Calculated properties

With r²SCAN, we obtain for Fe2Ni5Ir (Pbam) a heat of formation of -0.13 eV/atom.
Calculations on Gd2PtAl4Si2 (#139) with MS-B86bl (remark: doubtful: it includes the strain energy of another functional's geometry) yield a heat of formation of -0.73 eV/atom.
With OFR2, we obtain for LuNiC2 (Amm2) a heat of formation of -0.43 eV/atom.
Calculations on Mn2Fe3Co2Ni3 (#123) with N12 (remark: doubtful: it includes the strain energy of another functional's geometry) yield a heat of formation of 0.01 eV/atom.
Calculations on Ba8RhPtAu2 (#10) with r²SCAN yield a heat of formation of -0.54 eV/atom.
Calculations on Co3Au7 (#12) with MACE-MPA-0 (machine-learned potential) yield a heat of formation of 0.22 eV/atom.
With GAM, we obtain for Pd5AgS (#123) a heat of formation of -0.05 eV/atom.
Calculations on In2GaPAs2 (#44) with r²SCAN yield a heat of formation of -0.40 eV/atom.
Calculations on Sr2TiRuO6 (#225) with r²SCAN yield a heat of formation of -2.77 eV/atom.
With r2SCAN+rVV10, we obtain for Hg3SeS (P21/m) a heat of formation of -0.10 eV/atom.
Calculations on TiNb2C3 (#15) with r²SCAN yield a heat of formation of -0.78 eV/atom.
Calculations on HfZr2Ti3Al6 (C2/m) with r²SCAN yield a heat of formation of -0.45 eV/atom.